* AlCrSnO₆ (P4₂nm): r2SCAN+U phonon entropy S_ph(50 K) 4.5 J/(mol K), phonon entropy S_ph(100 K) 22.5 J/(mol K), phonon entropy S_ph(200 K) 77.4 J/(mol K), phonon entropy S_ph(298 K) 133.2 J/(mol K), phonon entropy S_ph(600 K) 262.8 J/(mol K), phonon entropy S_ph(1000 K) 370.8 J/(mol K)
* LaFeSi (P4/nmm): r2SCAN meta-GGA phonon entropy S_ph(50 K) 11.7 J/(mol K), phonon entropy S_ph(100 K) 35.4 J/(mol K), phonon entropy S_ph(200 K) 73.8 J/(mol K), phonon entropy S_ph(298 K) 100.5 J/(mol K), phonon entropy S_ph(600 K) 150.6 J/(mol K), phonon entropy S_ph(1000 K) 188.4 J/(mol K)
* Mn₂FeNbO₆ (R3): r2SCAN+U phonon entropy S_ph(50 K) 9 J/(mol K), phonon entropy S_ph(100 K) 44 J/(mol K), phonon entropy S_ph(200 K) 127 J/(mol K), phonon entropy S_ph(298 K) 199 J/(mol K), phonon entropy S_ph(600 K) 352 J/(mol K), phonon entropy S_ph(1000 K) 475 J/(mol K)
* Ag₆TaNbS₈ (P4̄m2): r2SCAN+rVV10 phonon entropy S_ph(50 K) 117 J/(mol K), phonon entropy S_ph(100 K) 245 J/(mol K), phonon entropy S_ph(200 K) 443 J/(mol K), phonon entropy S_ph(298 K) 582 J/(mol K), phonon entropy S_ph(600 K) 848 J/(mol K), phonon entropy S_ph(1000 K) 1050 J/(mol K)
* ζ-Nb₂O₅: r2SCAN meta-GGA phonon entropy S_ph(50 K) 5.6 J/(mol K), phonon entropy S_ph(100 K) 25.9 J/(mol K), phonon entropy S_ph(200 K) 77.7 J/(mol K), phonon entropy S_ph(298 K) 124.6 J/(mol K), phonon entropy S_ph(600 K) 227.5 J/(mol K), phonon entropy S_ph(1000 K) 311.5 J/(mol K) [measured: Nb2O5 (high-temperature form, P2/m): standard entropy = 137.2 J/(mol K)]
* InAsS₃ (Pnma): r2SCAN+rVV10 phonon entropy S_ph(50 K) 20.5 J/(mol K), phonon entropy S_ph(100 K) 55.5 J/(mol K), phonon entropy S_ph(200 K) 117.0 J/(mol K), phonon entropy S_ph(298 K) 161.0 J/(mol K), phonon entropy S_ph(600 K) 244.0 J/(mol K), phonon entropy S_ph(1000 K) 307.0 J/(mol K)
* Sr₃RuO₆ (R3̄): r2SCAN meta-GGA phonon entropy S_ph(50 K) 18 J/(mol K), phonon entropy S_ph(100 K) 63 J/(mol K), phonon entropy S_ph(200 K) 156 J/(mol K), phonon entropy S_ph(298 K) 232 J/(mol K), phonon entropy S_ph(600 K) 388 J/(mol K), phonon entropy S_ph(1000 K) 512 J/(mol K)
* MgRuSbO6 (P42nm): r2SCAN meta-GGA phonon entropy S_ph(50 K) 4.5 J/(mol K), phonon entropy S_ph(100 K) 25.2 J/(mol K), phonon entropy S_ph(200 K) 84.6 J/(mol K), phonon entropy S_ph(298 K) 141.3 J/(mol K), phonon entropy S_ph(600 K) 271.8 J/(mol K), phonon entropy S_ph(1000 K) 380.7 J/(mol K)
* marcasite-type NiSe2 (Pnnm): r2SCAN meta-GGA phonon entropy S_ph(50 K) 8.1 J/(mol K), phonon entropy S_ph(100 K) 32.1 J/(mol K), phonon entropy S_ph(200 K) 72.9 J/(mol K), phonon entropy S_ph(298 K) 100.5 J/(mol K), phonon entropy S_ph(600 K) 151.5 J/(mol K), phonon entropy S_ph(1000 K) 189.3 J/(mol K) [measured: NiSe2 (pyrite, Pa-3): standard entropy = 24.74 cal/(mol K) (powder, 298.15 K, calorimetry)]
* Ca₃P₂ (Ia3̄): r2SCAN+rVV10 phonon entropy S_ph(50 K) 10.5 J/(mol K), phonon entropy S_ph(100 K) 42.0 J/(mol K), phonon entropy S_ph(200 K) 103.5 J/(mol K), phonon entropy S_ph(298 K) 147.5 J/(mol K), phonon entropy S_ph(600 K) 231.0 J/(mol K), phonon entropy S_ph(1000 K) 294.0 J/(mol K) [measured: Ca3P2 (phase not stated): standard entropy = 123.9 J/(mol K) (298 K)]
* Mg₃WN₃ (Cmcm): r2SCAN meta-GGA phonon entropy S_ph(50 K) 4.9 J/(mol K), phonon entropy S_ph(100 K) 23.1 J/(mol K), phonon entropy S_ph(200 K) 73.5 J/(mol K), phonon entropy S_ph(298 K) 119.7 J/(mol K), phonon entropy S_ph(600 K) 224.0 J/(mol K), phonon entropy S_ph(1000 K) 308.7 J/(mol K)
* MgZn2-type SmRu₂: r2SCAN meta-GGA phonon entropy S_ph(50 K) 15.6 J/(mol K), phonon entropy S_ph(100 K) 46.5 J/(mol K), phonon entropy S_ph(200 K) 90.9 J/(mol K), phonon entropy S_ph(298 K) 119.1 J/(mol K), phonon entropy S_ph(600 K) 170.7 J/(mol K), phonon entropy S_ph(1000 K) 208.5 J/(mol K)
* Ca₃Al₂P₄ (C2/c): r2SCAN meta-GGA phonon entropy S_ph(50 K) 14.4 J/(mol K), phonon entropy S_ph(100 K) 61.2 J/(mol K), phonon entropy S_ph(200 K) 159.3 J/(mol K), phonon entropy S_ph(298 K) 234.0 J/(mol K), phonon entropy S_ph(600 K) 381.6 J/(mol K), phonon entropy S_ph(1000 K) 493.2 J/(mol K)
* Li₄TlF₇ (F4̄3m): r2SCAN meta-GGA phonon entropy S_ph(50 K) 26 J/(mol K), phonon entropy S_ph(100 K) 80 J/(mol K), phonon entropy S_ph(200 K) 186 J/(mol K), phonon entropy S_ph(298 K) 274 J/(mol K), phonon entropy S_ph(600 K) 460 J/(mol K), phonon entropy S_ph(1000 K) 607 J/(mol K)
* C₉H₉Br₂CuN₂ (C2/m): r2SCAN+rVV10 phonon entropy S_ph(50 K) 53 J/(mol K), phonon entropy S_ph(100 K) 122 J/(mol K), phonon entropy S_ph(200 K) 228 J/(mol K), phonon entropy S_ph(298 K) 310 J/(mol K), phonon entropy S_ph(600 K) 520 J/(mol K), phonon entropy S_ph(1000 K) 729 J/(mol K)
* Ba₃BiO (Pm3̄m): r2SCAN+rVV10 phonon entropy S_ph(50 K) 50.5 J/(mol K), phonon entropy S_ph(100 K) 110.5 J/(mol K), phonon entropy S_ph(200 K) 186.5 J/(mol K), phonon entropy S_ph(298 K) 234.0 J/(mol K), phonon entropy S_ph(600 K) 320.0 J/(mol K), phonon entropy S_ph(1000 K) 383.5 J/(mol K)
* Ba₃InSe₄Br (I4/mcm): r2SCAN+rVV10 phonon entropy S_ph(50 K) 82.8 J/(mol K), phonon entropy S_ph(100 K) 190.8 J/(mol K), phonon entropy S_ph(200 K) 329.4 J/(mol K), phonon entropy S_ph(298 K) 414.9 J/(mol K), phonon entropy S_ph(600 K) 569.7 J/(mol K), phonon entropy S_ph(1000 K) 684.0 J/(mol K)
* C18H20MnN4O8 (P-1): r2SCAN+rVV10 phonon entropy S_ph(50 K) 71 J/(mol K), phonon entropy S_ph(100 K) 189 J/(mol K), phonon entropy S_ph(200 K) 398 J/(mol K), phonon entropy S_ph(298 K) 571 J/(mol K), phonon entropy S_ph(600 K) 1025 J/(mol K), phonon entropy S_ph(1000 K) 1489 J/(mol K)
* HfFeGe (P6̄2m): r2SCAN meta-GGA phonon entropy S_ph(50 K) 7.8 J/(mol K), phonon entropy S_ph(100 K) 29.7 J/(mol K), phonon entropy S_ph(200 K) 68.7 J/(mol K), phonon entropy S_ph(298 K) 95.7 J/(mol K), phonon entropy S_ph(600 K) 146.4 J/(mol K), phonon entropy S_ph(1000 K) 184.2 J/(mol K)
* CsCN5 (P21/c): r2SCAN meta-GGA phonon entropy S_ph(50 K) 27.3 J/(mol K), phonon entropy S_ph(100 K) 61.6 J/(mol K), phonon entropy S_ph(200 K) 109.2 J/(mol K), phonon entropy S_ph(298 K) 143.5 J/(mol K), phonon entropy S_ph(600 K) 224.7 J/(mol K), phonon entropy S_ph(1000 K) 299.6 J/(mol K)
* InGeS₃ (P3̄1m): r2SCAN+rVV10 phonon entropy S_ph(50 K) 16.0 J/(mol K), phonon entropy S_ph(100 K) 48.0 J/(mol K), phonon entropy S_ph(200 K) 106.0 J/(mol K), phonon entropy S_ph(298 K) 148.5 J/(mol K), phonon entropy S_ph(600 K) 231.0 J/(mol K), phonon entropy S_ph(1000 K) 293.5 J/(mol K)
* heidornite (Na₂Ca₃B₅O₈(SO₄)₂(OH)₂Cl): r2SCAN meta-GGA phonon entropy S_ph(50 K) 36 J/(mol K), phonon entropy S_ph(100 K) 139 J/(mol K), phonon entropy S_ph(200 K) 343 J/(mol K), phonon entropy S_ph(298 K) 518 J/(mol K), phonon entropy S_ph(600 K) 927 J/(mol K), phonon entropy S_ph(1000 K) 1297 J/(mol K)
* Ca₃Al₂Ge₃O₁₂ garnet: r2SCAN meta-GGA phonon entropy S_ph(50 K) 8 J/(mol K), phonon entropy S_ph(100 K) 52 J/(mol K), phonon entropy S_ph(200 K) 182 J/(mol K), phonon entropy S_ph(298 K) 308 J/(mol K), phonon entropy S_ph(600 K) 596 J/(mol K), phonon entropy S_ph(1000 K) 836 J/(mol K)
* C₂H₃O₇PU (P2₁/c): r2SCAN+rVV10 phonon entropy S_ph(50 K) 22 J/(mol K), phonon entropy S_ph(100 K) 67 J/(mol K), phonon entropy S_ph(200 K) 148 J/(mol K), phonon entropy S_ph(298 K) 216 J/(mol K), phonon entropy S_ph(600 K) 374 J/(mol K), phonon entropy S_ph(1000 K) 518 J/(mol K)